Calculated properties

* ZnPI (space group No. 11): MACE-MPA-0+D3(BJ) (machine-learned potential) cell volume V 159.3 Å³, number of formula units Z 2
* CaAu2SiS4 (space group No. 23): DFT-HSE06 cell volume V (16 atoms) 394.0 Å³
* Ag6Cd2HgSn3S6Se6 (space group P1): DFT-PBEsol cell volume V (Z = 1) 612.2 Å³
* Sc5Ir4In (space group No. 123): DFT-PBEsol cell volume V 175.4 Å³, number of atoms in the cell 10
* GdGaO3 (space group R-3c): DFT-PBE cell volume V (hexagonal axes, 30 atoms) 347.3 Å³
* B2 TiAu: SCAN cell volume V 33.97 Å³, number of atoms in the cell 2
* CaFe4C3 (space group P4/mmm): DFT-r2SCAN cell volume V 89.84 Å³, number of formula units Z 1
* ZrPd8 (space group No. 139): DFT-r2SCAN cell volume V (Z = 2) 277.6 Å³, volume per atom 15.42 Å³
* defect chalcopyrite ZnAl2Se4: PET-OMat-S (machine-learned potential) cell volume V (Z = 2) 348.1 Å³
* BaAg2O2 (space group No. 141): r2SCANh cell volume V (20 atoms) 369.6 Å³
* LaBiO2I2 (space group No. 99): DFT-HSE06 cell volume V (6 atoms) 163.9 Å³
* PtIn4 (space group No. 229): optB86b-vdW cell volume V (10 atoms) 256.4 Å³
* Zr4TiV3As4 (space group No. 12): DFT-PBEsol cell volume V (24 atoms) 394.1 Å³
* Rb5Cl4I (space group No. 123): PET-OMAD-S (machine-learned potential) cell volume V 366.0 Å³, number of formula units Z 1
* HfMnIrGe (space group F-43m): HISS cell volume V (16 atoms) 232.5 Å³
* YNaO2 (space group No. 12): MACE-MPA-0 (machine-learned potential) cell volume V (Z = 2) 114.2 Å³
* ZnPdScF7 (space group P1): DFT-r2SCAN cell volume V 1045 Å³, number of formula units Z 8
* LaCo2PaO6 (space group No. 148): r2SCAN+U cell volume V (hexagonal axes) 446.7 Å³, number of formula units Z 3
* Sc2Au (space group No. 62): DFT-r2SCAN cell volume V 255.1 Å³, number of atoms in the cell 12
* Y2RhPd (space group No. 225): DFT-PBEsol cell volume V (Z = 4) 321.0 Å³
* GaNbO4 (space group No. 216): WC cell volume V 600.7 Å³, number of formula units Z 4
* Hf2Ti2CrN4 (space group No. 8): DFT-r2SCAN cell volume V 203.6 Å³, number of formula units Z 2
* NaTl-type LiCd (space group No. 227): DFT (LDA) cell volume V 269.8 Å³, number of formula units Z 8
* SnBi4S7 (space group No. 8): r2SCAN+rVV10 cell volume V 615.5 Å³, number of formula units Z 2
* ordered SnSe0.5Te1.5 (space group No. 187): DFT (LDA) cell volume V (12 atoms) 342.3 Å³
* In2B2NAs3 (space group No. 38): HSEsol cell volume V 274.9 Å³, number of formula units Z 2, volume per atom 17.18 Å³
* CuHgInTe3 (space group No. 122): DFT-HSE06 cell volume V 1542 Å³, number of formula units Z 8
* FePt2Cr2Te4 (space group No. 156): DFT-r2SCAN cell volume V 222.9 Å³, number of atoms in the cell 9
* Ca3SiO5 (space group No. 215): rigid-ion Morse (force field) cell volume V (Z = 1) 125.7 Å³, volume per atom 13.96 Å³
* LaAuZnAs2 (space group No. 156): SCAN+rVV10 cell volume V 110.7 Å³, number of formula units Z 1
* B2 MgAu (space group Pm-3m): SevenNet-l3i5 (machine-learned potential) cell volume V 36.21 Å³, number of formula units Z 1
* Gd2Zn6Ge3 (space group P-62m): DFT-r2SCAN cell volume V (Z = 1) 197.9 Å³